Calculated properties

Crystal & Space group & Theory & Energy per atom referenced to the I$\bar{4}$2d structure [meV/atom] \\
\hline
CuAlSe$_2$ & P4$_2$/m & r²SCAN+D3(BJ)-ATM & 142.7 \\